DFT results

1. half-Heusler TiRhSb: r2SCAN meta-GGA average total dielectric constant (electronic + ionic) 25.7, mean polar optical phonon energy 34 meV, ⟨ħω_ph⟩ 23 meV